Computed values

PBEsol+DMFT gives BaFeRhP2 in I-4m2 (uniaxial strain ε = +0.5% along [001]) an electronic specific heat coefficient Cel/T of 5.575 mJ/(mol K²).

r2SCAN+rVV10 predicts that Cs2BaTa6O3Br15 in P-31c has an energy above hull (E_hull) of 2 meV per atom, an energy of cohesion of 4.81 eV per atom, an electronic density of states at the Fermi level N(EF) of 0.40 per eV per atom, a band-structure Sommerfeld coefficient γ_band of 25.1 mJ/(mol K²), a density of 6.20 g/cm3 and an E_form (SOC) of -1.677 eV per atom.

a learned potential, harmonic, at constant volume, without any electrons' part, on a structure that the potential relaxed and DFT didn't gives TiBe in Pm-3m a harmonic heat capacity at 298 K by a learned potential of 39.2 J/(mol K).

DFT (r2SCAN) gives ordered Sc1.5In0.5N in P6_3/mmc an energy above hull (E_hull) of 6 meV per atom, an energy of cohesion of 5.65 eV per atom, an electronic density of states at the Fermi level N(EF) of 0.34 per eV per atom, a band-structure Sommerfeld coefficient γ_band of 2.43 mJ/(mol K²) and a density of 5.08 g/cm3.